Cu3Al3SeS5 (space group P31m) by hybrid DFT (HSE06) => theoretical band gap 0.6 eV
Pb4GeSTe4 (space group I4mm) by PET-OMat-S (machine-learned potential) => volume 34 Å³ per atom